Computed values

Within r²SCAN+rVV10, triclinic C₁₆H₁₀CuN₁₂ (P-1) is found to have a 3d orbital population per Cu atom (occupied states) of 9.2, a barycentre of the filled part of the Cu 3d band referenced to the valence band edge E_v of -2.13 eV, a 2p orbital population per C atom (occupied states) of 2.5, a barycentre of the filled part of the C 2p band referenced to the valence band edge E_v of -5.02 eV, a 2p orbital population per N atom (occupied states) of 3.6 and a barycentre of the filled part of the N 2p band referenced to the valence band edge E_v of -4.11 eV.